r²SCAN+SOC run on SrCuCr2O8 (P-1) finished: spin magnetization = 0.08 T